Computed values

- BiCsCl4 in Cmc21: r2SCAN+rVV10 unit cell volume 816.2 Å³, number of atoms in the cell 24
- InZr4SiC2 in P-6m2: r2SCAN-L unit cell volume (Z = 1) 138.6 Å³
- Pt3NiRh4Ge4 in P-43m: r2SCAN meta-GGA cell volume V 186.2 Å³, number of atoms in the cell 12, volume per atom 15.52 Å³
- SnCuSbSe3 in P21/m: r2SCAN+rVV10 unit-cell volume (Z = 2) 293.8 Å³
- rhombohedral perovskite AlBiO3: DFT (PBEsol) volume of the unit cell (hexagonal axes, 30 atoms) 332.6 Å³, volume per atom 11.09 Å³
- IrPt in P-6m2: r2SCAN meta-GGA volume of the conventional unit cell 29.64 Å³, number of formula units Z 1, volume per atom 14.82 Å³
- Ga2Mn2YC in P4/mmm: HISS cell volume (Z = 1) 93.76 Å³, volume per atom 15.63 Å³
- γ-Ag2WO4 in Fd-3m: revTPSS conventional cell volume 813.7 Å³, number of formula units Z 8
- Ag3SbBr2F6 in C2/m: r2SCAN meta-GGA cell volume V (24 atoms) 457.7 Å³
- Pb3Ca in Pm-3m: DFT (PBEsol) unit cell volume 115.0 Å³, number of atoms in the cell 4, volume per atom 28.76 Å³
- grossite (Al4CaO7): revTPSS volume of the conventional unit cell 603.8 Å³, number of formula units Z 4
- Rh2CaO6 in P-31m: HSE06 hybrid DFT (remark: doubtful) conventional cell volume (Z = 1) 113.4 Å³
- NiBa3O4 in R-3c: DFT (PBEsol) unit-cell volume (hexagonal axes) 855.2 Å³, number of formula units Z 6, volume per atom 17.82 Å³
- CoCr in P4/mmm: mBEEF unit cell volume (2 atoms) 20.59 Å³
- BiSbClF7 in P-1: HSE06 hybrid DFT cell volume 366.8 Å³, number of atoms in the cell 20, volume per atom 18.34 Å³
- delafossite LaCuO2 in R-3m: r2SCAN meta-GGA volume of the unit cell (hexagonal axes, 12 atoms) 217.1 Å³
- NbAs in P63/mmc: PET-OMAD-S (machine-learned potential) unit cell volume (Z = 4) 141.7 Å³
- Zn3PtBa in Cmcm: r2SCAN meta-GGA unit cell volume (20 atoms) 444.2 Å³, volume per atom 22.21 Å³
- PtPdTi10 in C2/m: r2SCAN meta-GGA unit cell volume 394.3 Å³, number of formula units Z 2
- Ni: CHGNet 0.3.0 (machine-learned potential) cell volume (4 atoms) 43.00 Å³
- Ca2Cl3F in Pn-3m: DFT (PBEsol) unit-cell volume (Z = 2) 263.6 Å³
- CuAuZr in P-6m2: r2SCAN+rVV10 volume of the unit cell (3 atoms) 50.19 Å³
- Ti2FeGe2 in P4/mbm: DFT (PBEsol) unit-cell volume (Z = 2) 144.4 Å³, volume per atom 14.44 Å³
- Ag: PET-OMat-S (machine-learned potential) unit cell volume 71.45 Å³, number of atoms in the cell 4